Task: estimate the r2SCAN+rVV10 result for SbP2O6F2 (space group P-3, #147).
Answer: cell volume V (Z = 1) 150.3 Å³ and volume per atom 13.66 Å³

Task: estimate the PBEsol result for MnCoFe2 (space group P4/mmm, #123).
Answer: cell volume V (4 atoms) 43.22 Å³

Q: What does r2SCAN give for CaLa2S4 (space group Pbam)?
A: The cell volume V (14 atoms) is 362.9 Å³ and the volume per atom is 25.92 Å³.

Q: What does rev-vdW-DF2 give for α-AgF2?
A: The cell volume V (Z = 4) is 170.7 Å³.